r2SCAN+rVV10 gives K2PaUS6 [P4/mmm] an electron density-of-states effective mass of 6.3 m_e, an effective density of states at the conduction band edge at 300 K of 3.9e+20 cm⁻³, an energy of the next same-spin conduction band above the lowest conduction band of 0.00 eV, a valence-band hole effective mass of 0.62 m_e, a valence band DOS mass of 2.4 m_e and a hole effective density of states (Nv) at 300 K of 9.5e+19 cm⁻³.

r²SCAN predicts that SrThN2 [P63/mmc] has an electron density-of-states effective mass of 1.2 m_e, an effective density of states at the conduction band edge at 300 K of 3.4e+19 cm⁻³, a spacing of the two lowest CBs of 1.06 eV, a valence-band hole effective mass of 0.87 m_e, a valence band DOS mass of 1.3 m_e and a hole effective density of states (Nv) at 300 K of 3.8e+19 cm⁻³.